DFT results

We ran r²SCAN on Zn₉ZrHf₂ (space group No. 166) and found that its energy above the convex hull is 5 meV per atom, its cohesive energy E_c is 2.90 eV atom⁻¹, its density of states at the Fermi level is 0.48 per eV per atom, its band value of the electronic specific heat coefficient is 13.6 mJ/(mol K²), its ρ_calc is 9.15 g/cm^3 and its formation enthalpy with spin-orbit coupling is -0.266 eV atom⁻¹.
We ran r2SCAN+rVV10 on Cr₂MnSe₆ (space group No. 12) and found that its energy above the convex hull is 17 meV per atom, its cohesive energy E_c is 3.69 eV atom⁻¹, its density of states at the Fermi level is 0.38 per eV per atom, its band value of the electronic specific heat coefficient is 8.10 mJ/(mol K²) and its ρ_calc is 5.71 g/cm^3.
We ran r²SCAN on V3P2 (space group Pnma) and found that its energy above the convex hull is 39 meV per atom, its cohesive energy E_c is 5.04 eV atom⁻¹, its density of states at the Fermi level is 0.62 per eV per atom, its band value of the electronic specific heat coefficient is 7.30 mJ/(mol K²) and its ρ_calc is 5.50 g/cm^3.
We ran r²SCAN on ScZr2Ni4Ge2Si2 (space group Immm) and found that its energy above the convex hull is 2 meV per atom, its cohesive energy E_c is 5.50 eV atom⁻¹, its density of states at the Fermi level is 0.57 per eV per atom, its band value of the electronic specific heat coefficient is 14.7 mJ/(mol K²) and its ρ_calc is 6.89 g/cm^3.
We ran r²SCAN on Ra (space group No. 229) and found that its energy above the convex hull is 0.0 meV per atom, its cohesive energy E_c is 1.46 eV atom⁻¹, its density of states at the Fermi level is 1.02 per eV per atom, its band value of the electronic specific heat coefficient is 2.41 mJ/(mol K²) and its ρ_calc is 5.17 g/cm^3. Measurements on it find a cohesive energy of 160 kJ/mol (0 K) and a density of 5.5 g/cm³ (bcc, 293 K).
When ZnRh₂Ti₃ (space group No. 123) is calculated with r²SCAN, the energy above the convex hull is 71 meV per atom, the cohesive energy E_c is 5.00 eV atom⁻¹, the density of states at the Fermi level is 0.94 per eV per atom, the band value of the electronic specific heat coefficient is 13.32 mJ/(mol K²) and the ρ_calc is 7.70 g/cm^3.
When PuNiLaS₄ (space group No. 11) is calculated with r²SCAN, the energy above the convex hull is 74 meV per atom, the cohesive energy E_c is 5.12 eV atom⁻¹, the density of states at the Fermi level is 0.56 per eV per atom, the band value of the electronic specific heat coefficient is 9.24 mJ/(mol K²), the ρ_calc is 6.48 g/cm^3 and the formation enthalpy with spin-orbit coupling is -1.735 eV atom⁻¹.
We ran r²SCAN on Rh₂FeNb (space group No. 123) and found that its energy above the convex hull is 9 meV per atom, its cohesive energy E_c is 5.89 eV atom⁻¹, its density of states at the Fermi level is 0.50 per eV per atom, its band value of the electronic specific heat coefficient is 4.68 mJ/(mol K²) and its ρ_calc is 10.33 g/cm^3.
When Au₆Cu₅Sb (space group No. 10) is calculated with r²SCAN, the energy above the convex hull is 72 meV per atom, the cohesive energy E_c is 3.53 eV atom⁻¹, the density of states at the Fermi level is 0.28 per eV per atom, the band value of the electronic specific heat coefficient is 7.8 mJ/(mol K²), the ρ_calc is 14.29 g/cm^3 and the formation enthalpy with spin-orbit coupling is 0.012 eV atom⁻¹.
We ran r²SCAN on SnCu₂Ba₂ (space group No. 15) and found that its energy above the convex hull is 169 meV per atom, its cohesive energy E_c is 3.32 eV atom⁻¹, its density of states at the Fermi level is 0.09 per eV per atom, its band value of the electronic specific heat coefficient is 1.10 mJ/(mol K²), its ρ_calc is 6.20 g/cm^3 and its formation enthalpy with spin-orbit coupling is -0.293 eV atom⁻¹.
When Al₅Ru₆P (space group No. 71) is calculated with r²SCAN, the energy above the convex hull is 0.0 meV per atom, the cohesive energy E_c is 5.64 eV atom⁻¹, the density of states at the Fermi level is 0.58 per eV per atom, the band value of the electronic specific heat coefficient is 16.6 mJ/(mol K²) and the ρ_calc is 8.23 g/cm^3.
We ran r²SCAN on In₂Mg₃ (space group No. 166) and found that its energy above the convex hull is 53 meV per atom, its cohesive energy E_c is 2.07 eV atom⁻¹, its density of states at the Fermi level is 0.37 per eV per atom, its band value of the electronic specific heat coefficient is 4.40 mJ/(mol K²) and its ρ_calc is 4.32 g/cm^3.
When BiPdCa (space group No. 216) is calculated with r2SCAN+rVV10, the energy above the convex hull is 54 meV per atom, the cohesive energy E_c is 3.84 eV atom⁻¹, the density of states at the Fermi level is 0.71 per eV per atom, the band value of the electronic specific heat coefficient is 5.07 mJ/(mol K²), the ρ_calc is 7.80 g/cm^3 and the formation enthalpy with spin-orbit coupling is -0.752 eV atom⁻¹.
We ran r²SCAN on Sc4RhIn3 (space group P4/mmm) and found that its energy above the convex hull is 17 meV per atom, its cohesive energy E_c is 4.27 eV atom⁻¹, its density of states at the Fermi level is 0.55 per eV per atom, its band value of the electronic specific heat coefficient is 10.48 mJ/(mol K²) and its ρ_calc is 6.22 g/cm^3.
When Pd₂MnTe₃ (space group No. 12) is calculated with r²SCAN, the energy above the convex hull is 130 meV per atom, the cohesive energy E_c is 3.36 eV atom⁻¹, the density of states at the Fermi level is 0.58 per eV per atom, the band value of the electronic specific heat coefficient is 8.22 mJ/(mol K²), the ρ_calc is 7.41 g/cm^3 and the formation enthalpy with spin-orbit coupling is -0.315 eV atom⁻¹.
We ran r²SCAN on Pd₄Ca (space group No. 74) and found that its energy above the convex hull is 78 meV per atom, its cohesive energy E_c is 4.08 eV atom⁻¹, its density of states at the Fermi level is 0.75 per eV per atom, its band value of the electronic specific heat coefficient is 8.85 mJ/(mol K²) and its ρ_calc is 9.12 g/cm^3.